{"formula": "Sc11Mg9Rh4", "sg": "Cmmm", "xc": "r²SCAN", "EFG tensor eigenvalue V_zz for Rh [×10²¹ V/m²]": 5.70, "electric field gradient asymmetry η at the rhodium nucleus": 0.77}
{"formula": "Mn2CoIr", "sg": "P4/mmm", "xc": "r²SCAN", "cell volume per atom [Å³/atom]": 13.0}
{"formula": "BaMgH₄", "sg": "Cmcm", "xc": "r²SCAN", "effective mass of electrons [m_e]": 0.79}
{"formula": "Mn3Co", "case": "(0001) film, about 8 Å thick, with Ir for the outermost Co", "xc": "r²SCAN", "density of states within about 0.2 eV of the Fermi energy [states/eV per atom]": 0.965}
{"formula": "ZnSc₂O₄", "sg": "Fd3̄m", "case": "aluminum-on-zinc substitution", "xc": "r2SCAN with HSE06 band edges", "trap level E_t − E_v (+/0) [eV]": 4.85, "trap depth E_c − E_t (+/0) [eV]": 0.03}
{"formula": "Ni₆In₂N", "sg": "P4/mmm", "case": "neutral hydrogen in an interstitial position, supercell of 36 atoms", "xc": "r2SCAN+rVV10", "density of states within about 0.4 eV of the Fermi energy [states/eV per atom]": 0.662}
{"formula": "Ag3NO3Se", "sg": "R3c", "xc": "r²SCAN", "a-axis length [Å]": 8.460, "c lattice constant [Å]": 11.56, "experiment": "a = 8.462, c = 11.372 Å (α)"}
{"formula": "V₂Mn₄Si₅", "sg": "Ibam", "xc": "r²SCAN", "shear modulus G [GPa]": 110, "Young's modulus of elasticity [GPa]": 268}
{"formula": "Sc₁₂PdIn₃", "sg": "P4/mmm", "xc": "r²SCAN", "C11 [GPa]": 98.2, "C12 [GPa]": 43.9, "C13 [GPa]": 58.5, "C33 [GPa]": 93.8, "C44 [GPa]": 45.9, "C66 [GPa]": 46.4}
{"formula": "WTeSe", "sg": "C2/m", "case": "T = 600 K", "xc": "r2SCAN+rVV10", "cutoff frequency for 50% of the phonon heat transport [1/cm]": 47, "cutoff frequency for 90% of the phonon heat transport [1/cm]": 102}
{"formula": "FeS", "sg": "P4/nmm", "xc": "PBEsol+DMFT", "largest lasting magnetic moment of any d shell in the paramagnetic regime [Bohr magnetons]": 0.260, "largest instantaneous d-electron local moment [Bohr magnetons]": 1.804, "quasiparticle mass renormalization": 1.449}
{"formula": "YOs₂", "sg": "Fd3̄m", "xc": "r²SCAN", "cell volume per atom [Å³/atom]": 17.9}
{"formula": "BaCu₂AlS₄", "sg": "I222", "xc": "r²SCAN", "average Bader charge of Ba [e]": 1.52, "average Bader charge of Cu [e]": 0.55, "average Bader charge of Al [e]": 2.35, "average Bader charge of S [e]": -1.24}
{"formula": "MgHf2C", "sg": "R-3m", "case": "(11-20) surface, 4.9 Å film", "xc": "GGA-PBEsol", "surface energy γ [J m-2]": 2.24}
{"formula": "Pd7P3", "sg": "R-3", "xc": "r²SCAN", "EFG tensor eigenvalue V_zz for P [×10²¹ V/m²]": 2.02, "electric field gradient asymmetry η at the phosphorus nucleus": 0.70}
{"formula": "In₇Ga₃Sn₂", "sg": "P2/m", "xc": "r²SCAN", "EFG tensor eigenvalue V_zz for Sn [×10²¹ V/m²]": 7.47, "electric field gradient asymmetry η at the tin nucleus": 0.25}
{"formula": "FeOCl-type TiNBr", "xc": "r2SCAN and r2SCAN+rVV10", "static dielectric constant κ": 37.0}
{"formula": "P-4m2 AlInAs2(100) [zincblende (110)] on F-43m ZnTe(100), fit 2", "xc": "r2SCAN+rVV10 with HSE06 band edges", "VBO (AlInAs₂ − ZnTe) [eV]": -0.167, "CBO (AlInAs₂ − ZnTe) [eV]": -0.803}
{"formula": "Tb₂CuGe₆", "sg": "Amm2", "xc": "r²SCAN", "resistivity × MFP, worst axis [×10⁻¹⁶ Ω m²]": 37.0}
{"formula": "rocksalt NaF", "sg": "Fm3̄m", "case": "biaxially strained by -0.8% in the (001) plane", "xc": "GGA-PBEsol", "calculated density [g/cm3]": 2.849, "average nearest-neighbour interatomic distance [Å]": 2.296, "shortest bond length from F to its first coordination sphere [Å]": 2.296, "distance from fluorine to the furthest atom in its first coordination sphere [Å]": 2.322, "(001) out-of-plane strain [%]": 0.343, "experiment": "unstrained NaF (villiaumite, cubic, Fm-3m): density = 2.79 g/cm³"}
{"formula": "Hf₂V₂GeSi", "sg": "P4mm", "xc": "r²SCAN", "DOS at the Fermi level [per eV per atom]": 0.37}
{"formula": "AgHf₂(PO₄)₃", "sg": "R3̄c", "xc": "r²SCAN", "phonon free energy at 50 K [meV per atom]": 86, "phonon free energy at 100 K [meV per atom]": 84, "phonon free energy at 200 K [meV per atom]": 72, "phonon free energy at 298 K [meV per atom]": 55, "phonon free energy at 600 K [meV per atom]": -32, "phonon free energy at 1000 K [meV per atom]": -199}
{"formula": "Zr2IrGe2", "sg": "P4/mbm", "xc": "r²SCAN", "interband ε_2 averaged over 800–2500 nm": 19}
{"formula": "C₁₆H₂₆N₂S₂", "sg": "P1̄", "xc": "r2SCAN+rVV10", "mean C Bader volume [Å³]": 9.0, "mean H Bader volume [Å³]": 7.0, "mean N Bader volume [Å³]": 11.2, "mean S Bader volume [Å³]": 26.7}
{"formula": "HfZr₅In₂", "sg": "Pbam", "xc": "r²SCAN", "Hf-5d N(E_F) per eV per Hf atom": 0.74, "Zr-4d N(E_F) per eV per Zr atom": 0.79, "In-5s N(E_F) per eV per In atom": 0.013, "In-5p N(E_F) per eV per In atom": 0.19}
{"formula": "CaAl2O(BO3)2", "sg": "R-3c", "xc": "r²SCAN", "bulk-to-shear modulus ratio": 2.77, "longitudinal elastic wave velocity (v_l) [km s⁻¹]": 8.22, "shear-wave speed c_s [km s⁻¹]": 4.06, "v_m [km s⁻¹]": 4.55, "characteristic Debye temperature Θ [K]": 576, "minimum lattice thermal conductivity [W/(m·K)]": 1.6}
{"formula": "Ba₈Sr₂Ca", "sg": "C2/m", "xc": "r²SCAN", "crystal binding energy relative to isolated atoms [eV atom⁻¹]": 2.01, "calculated density [g/cm3]": 3.20}
{"formula": "TaRh", "sg": "P2/m", "case": "(001) slab, thickness t = 4.5 Å", "xc": "TM", "calculated band gap [eV]": 0.00, "experiment": "bulk TaRh (phase not stated): band gap = 0 eV (a metal, no gap)"}
{"formula": "PdSiS₂Te", "sg": "C2/m", "xc": "rev-vdW-DF2", "formation energy [eV atom⁻¹]": -0.45}
{"formula": "cubic Ge(110)/tetragonal CuAlSe₂(110) heterojunction", "xc": "r2SCAN+rVV10", "remark": "not checked against measurements", "VBO (Ge − CuAlSe₂) [eV]": 0.83, "CBO (Ge − CuAlSe₂) [eV]": -0.32}
{"formula": "Fr₃CuCl₅", "sg": "I4/mcm", "xc": "r2SCAN+rVV10", "cell volume per atom [Å³/atom]": 34.1}
{"formula": "CsAlSi", "sg": "P6̄m2", "xc": "GAM", "lowest Γ-point phonon frequency excluding acoustic modes (imaginary reported as negative) [1/cm]": 58.44}